First-principles data

- SiC (polytype 4H, dopant Be, dopant concentration 10^16.1/cm³, growth temp. 1600 °C, anion share 1): VASP (PBEsol) acceptor ionization energy EA 0.293 eV, log₁₀ solid solubility (cm⁻³) 17.42, thermodynamic supersaturation -0.302 eV
- magnesium-doped 4H-SiC with a doping concentration of 10^16.1 cm⁻³, grown at 1600 °C, an anion share of 1 and a hydrogen pressure of 10^0 bar: VASP (PBEsol) (remark: hydrogen from H2 or its compound with the anion, whichever gives it the lower chemical potential) acceptor ionization energy EA 0.303 eV, log₁₀ solid solubility (cm⁻³) 15.35, thermodynamic supersaturation 0.280 eV